rhombohedral ScFe₆Ge₄ [R-3m] by r²SCAN → DOS at EF 0.26 per eV per atom
hexagonal HfRhGe [P-62m] by r²SCAN → DOS at EF 0.56 per eV per atom
tetragonal Hf₃Co₂Pd [P4/mmm] by r²SCAN → DOS at EF 0.61 per eV per atom
orthorhombic CsRbAgCl₄ [Cmcm] by r2SCAN+rVV10 → DOS at EF 0.38 per eV per atom